Computed values

formula & symmetry & functional & remark & result \\
\hline
WO$_3$ & Pmn2$_1$ & r2SCAN+U & - & conventional cell volume (24 atoms) 363.4 Å³ \\
LiTaO$_3$ & Cmcm & DFT (PBE) & - & conventional cell volume (20 atoms) 288.3 Å³ \\
Na$_3$La$_3$Sn$_2$S$_8$ & R3m & r2SCAN meta-GGA & - & conventional cell volume (hexagonal axes, 48 atoms) 1232 Å³ \\
Y$_3$AlS & R$\bar{3}$m & DFT (PBEsol) & - & conventional cell volume (hexagonal axes) 391.9 Å³; number of formula units Z 3 \\
Bi$_{16}$Zr$_7$SiO$_{40}$ & Cm & r2SCAN meta-GGA & - & conventional cell volume 1692 Å³; number of formula units Z 2 \\
LaRhSn$_3$ & I4mm & optB88-vdW & - & conventional cell volume (Z = 2) 254.9 Å³ \\
Al4Ta3C6 & R-3m & PET-OMat-S (machine-learned potential) & - & conventional cell volume (hexagonal axes) 443.1 Å³; number of formula units Z 3 \\
ordered K$_{0.5}$Na$_{0.5}$Sn$_2$As$_2$ & P$\bar{6}$m2 & r2SCAN meta-GGA & - & conventional cell volume (10 atoms) 274.0 Å³ \\
CsNaS & P4/nmm & DFT (PBE) & - & conventional cell volume (Z = 2) 186.8 Å³; volume per atom 31.13 Å³ \\
Mo$_6$Co$_7$ & R$\bar{3}$m & PET-OMat-S (machine-learned potential) & - & conventional cell volume (hexagonal axes, Z = 3) 493.1 Å³ \\
Hf5NbB4 & P4/m & PET-OMat-S (machine-learned potential) & - & conventional cell volume 143.2 Å³; number of formula units Z 1 \\
MgYAu$_2$Hg$_2$ & P$\bar{3}$m1 & HSE06 hybrid DFT & - & conventional cell volume (6 atoms) 128.8 Å³ \\
α-TeO$_2$ & P4$_1$2$_1$2 & PET-MAD-S 1.6 (machine-learned potential) & - & conventional cell volume (Z = 4) 179.9 Å³; volume per atom 14.99 Å³ \\
Y3CoO6 & Cmc21 & r2SCAN meta-GGA & - & conventional cell volume (40 atoms) 529.6 Å³ \\
Fe3RuGa12 & Amm2 & DFT (PBEsol) & - & conventional cell volume 508.4 Å³; number of formula units Z 2 \\
RuGe & Pm-3m & r2SCAN meta-GGA & - & conventional cell volume (Z = 1) 27.26 Å³ \\
ZrNb3Mo3Al & R3 & DFT (PBEsol) & - & conventional cell volume (hexagonal axes) 403.8 Å³; number of formula units Z 3; volume per atom 16.83 Å³ \\
SrLa$_2$CuO$_5$ & P4/mbm & r2SCAN meta-GGA & - & conventional cell volume 266.4 Å³; number of atoms in the cell 18 \\
TaZrS3Te & P3m1 & rVV10 & - & conventional cell volume (6 atoms) 139.9 Å³; volume per atom 23.32 Å³ \\
AgSb & Amm2 & SevenNet-l3i5 (machine-learned potential) & doubtful: it relaxed to a cell whose proportions differ from the given one's by over 8% & conventional cell volume 281.1 Å³; number of formula units Z 6 \\
Sc$_3$ZnN & Cmmm & r2SCAN meta-GGA & - & conventional cell volume 339.8 Å³; number of atoms in the cell 20; volume per atom 16.99 Å³ \\
Mg$_2$TaN$_3$ & C2/m & PET-MAD-S 1.6 (machine-learned potential) & - & conventional cell volume (Z = 4) 249.6 Å³ \\
SrSi$_6$N$_8$ & Imm2 & r2SCAN+rVV10 & - & conventional cell volume 350.1 Å³; number of atoms in the cell 30 \\
Ba$_2$ScO$_4$ & I4/mmm & r2SCAN+SOC & - & conventional cell volume (14 atoms) 231.1 Å³ \\
stannite Cu$_2$HgGeTe$_4$ & I$\bar{4}$2m & r2SCAN+rVV10 & - & conventional cell volume (16 atoms) 452.0 Å³ \\
tetragonal double perovskite Cs$_2$AgAuCl$_6$ & - & DFT (PBEsol) & - & conventional cell volume (Z = 2) 568.0 Å³; volume per atom 28.40 Å³ \\
CsCl-type TlCl & - & DFT-LDA & - & conventional cell volume 51.18 Å³; number of atoms in the cell 2; volume per atom 25.59 Å³ \\
Zr4Ta9C11 & P-3m1 & r2SCAN meta-GGA & - & conventional cell volume 297.4 Å³; number of atoms in the cell 24 \\
Cd4HgSe5 & R3m & MACE-MPA-0+D3(BJ) (machine-learned potential) & - & conventional cell volume (hexagonal axes) 873.2 Å³; number of atoms in the cell 30; volume per atom 29.11 Å³ \\
Sr$_3$SnO & P6$_3$/mmc & r2SCAN+rVV10 & - & conventional cell volume (Z = 2) 275.5 Å³ \\
GdZrO4 & P-1 & r2SCAN meta-GGA & - & conventional cell volume 600.5 Å³; number of formula units Z 8 \\
Ba$_2$Zn$_7$Sn & P$\bar{4}$m2 & DFT (PBEsol) & - & conventional cell volume 219.2 Å³; number of formula units Z 1; volume per atom 21.92 Å³ \\